{"formula": "Sc8SiTe3", "sg": "Pm", "xc": "r²SCAN", "incompressibility [GPa]": 74}
{"formula": "FrCoCl₃", "sg": "P6₃/mmc", "xc": "r²SCAN+U+rVV10", "average Bader charge of Fr [e]": 0.89, "average Bader charge of Co [e]": 1.26, "average Bader charge of Cl [e]": -0.72}